Computed values

At the r²SCAN level, Ba2MgAu4Zn3 [P-4m2] shows an energy of formation of -0.56 eV/atom.
According to SevenNet-0 (machine-learned potential), CdAg₂GeS₂Se₂ [Fmm2] has an energy of formation of -0.33 eV/atom.
According to r2SCAN+rVV10, IO₂F [P2₁2₁2₁] has an energy of formation of -0.75 eV/atom.
At the mBEEF level, Fe₃N [P6₃22] (remark: doubtful: it includes the strain energy of another functional's geometry) shows an energy of formation of 0.02 eV/atom.
When PBr5 (Pbcm) is measured, the formation enthalpy is -269.9 kJ/mol (298.15 K). At the r2SCAN+rVV10 level, PBr₅ [Pbcm] shows an energy of formation of -0.35 eV/atom.
At the revTPSS level, Tl-2212 (Cu₂CaBa₂Tl₂O₈) shows an energy of formation of -1.54 eV/atom.
According to r²SCAN, Ba3Pd4Tl7 [C2/m] has an energy of formation of -0.45 eV/atom.
At the PET-OMat-S (machine-learned potential) level, CuCo₂Ti₂ [Immm] shows an energy of formation of -0.23 eV/atom.
According to r²SCAN, Co₂ReB₄ [Immm] has an energy of formation of -0.12 eV/atom.
At the r²SCAN level, Nb13Pt3 [Amm2] shows an energy of formation of -0.28 eV/atom.
At the r²SCAN level, In₃Sc₂LaN₆ [P3m1] shows an energy of formation of -0.86 eV/atom.
At the PBEsol level, Ca2AuP [Fm-3m] shows an energy of formation of -0.92 eV/atom.
According to r²SCAN, MnCo₄S₈ [F4̄3m] has an energy of formation of -0.52 eV/atom.
According to r²SCAN, a random alloy of Ca0.65Sr0.35MoO4 [I41/a] has an energy of formation of -2.75 eV/atom.
At the r2SCAN+U level, InCoCuO₄ [P1̄] shows an energy of formation of -1.32 eV/atom.
According to B3LYP, InTlP₂Se₆ [P1̄] (remark: it relaxed far from the starting structure) has an energy of formation of -0.35 eV/atom.